| formula | symmetry | case | functional | remark | result |
|---|---|---|---|---|---|
| Na3Sn4Cl12 | Im-3 | - | r2SCAN+rVV10 | - | Drude plasma frequency 1.77 eV; rms electron group velocity at EF 4.69 ×10⁵ m/s; product of electrical resistivity ρ and carrier mean free path λ 77.9 ×10⁻¹⁶ Ω m² |
| fluorite-type NiSi2 | - | +2.25% shear deformation between [110] and [001] | DFT-PBEsol | without LO-TO splitting | maximum zone-center phonon frequency (no LO-TO splitting) 339 cm-1 |
| copper indium gallium selenide CuInGa4Se8 | P-42m | - | r2SCAN+rVV10 shifted to the HSE06 gap | - | calculated onset–gap separation (E_onset − E_gap) 0.14 eV; optical absorption edge at 10 μm⁻¹ (direct transitions only) 2.62 eV; 589 nm absorption coefficient due to k-conserving transitions 4.5 per μm; ideal solar cell efficiency η (thickness L = 0.5 μm, direct absorption) 27.1 % |
| Ti2NbCo3 intermetallic | Imma | - | DFT-r2SCAN | - | atomic volume 14 Å3/atom |
| Hf2Ta2Al3 | P6/mmm | - | DFT-r2SCAN | - | g(EF) 0.47 per eV per atom |
| C12H16N6NiO2S2 | P-1 | - | r2SCAN+rVV10 | - | E_f -0.2 eV/atom |
| Ta2W3Ti2 | R-3m | - | PET-OMat-S (machine-learned potential) | - | VRH shear modulus G 33.55 GPa; aggregate Young's modulus Y (VRH) 95.06 GPa; elastic constant C11 233.7 GPa; elastic constant C12 164.8 GPa; elastic constant C13 168.7 GPa; elastic constant C33 241.5 GPa |
| SnGeS2Se2 | P3m1 | Se_{S}^{0} center (next to 3 Ge), supercell size: 24 atoms | GW (G₀W₀@r2SCAN) | - | calculated max. energy gap near EF 0.832 eV; calculated E_gap (HOMO-LUMO) 0.832 eV |